DFT results

- Cu2HgGeTeS3 in Cm, monoclinic: r2SCAN meta-GGA B_0 67 GPa